Calculated properties

Within r2SCAN+rVV10, BiAsN in Cm, No. 8 is found to have an average Bader volume of Bi of 38.0 Å³, an average Bader volume of As of 27.9 Å³ and an average Bader volume of N of 20.2 Å³.
Within DFT (r2SCAN), Ba9In3O2 in P-3m1, No. 164 is found to have an average Bader volume of Ba of 32.9 Å³, an average Bader volume of In of 61.9 Å³ and an average Bader volume of O of 16.2 Å³.
AgAu2Al2 in P4/mbm was studied in DFT (r2SCAN), where its average Bader volume of Ag equals 18.7 Å³, its average Bader volume of Au equals 25.7 Å³ and its average Bader volume of Al equals 7.3 Å³.
Li2ZrSe3 in C2/m was studied in DFT (r2SCAN), where its average Bader volume of Li equals 3.9 Å³, its average Bader volume of Zr equals 13.3 Å³ and its average Bader volume of Se equals 34.5 Å³.
CaGaAs in Cmcm, No. 63 was studied in DFT (r2SCAN), where its average Bader volume of Ca equals 14.3 Å³, its average Bader volume of Ga equals 20.7 Å³ and its average Bader volume of As equals 35.6 Å³.
Within DFT (r2SCAN), MoMnIr6 in P4/mmm, No. 123 is found to have an average Bader volume of Mo of 11.3 Å³, an average Bader volume of Mn of 9.2 Å³ and an average Bader volume of Ir of 15.6 Å³.
Ta2RuB2 in P4/mbm was studied in DFT (r2SCAN), where its average Bader volume of Ta equals 12.0 Å³, its average Bader volume of Ru equals 15.5 Å³ and its average Bader volume of B equals 9.7 Å³.
Within DFT (r2SCAN), ScFe6P4 in P-6m2, No. 187 is found to have an average Bader volume of Sc of 9.9 Å³, an average Bader volume of Fe of 10.2 Å³ and an average Bader volume of P of 15.1 Å³.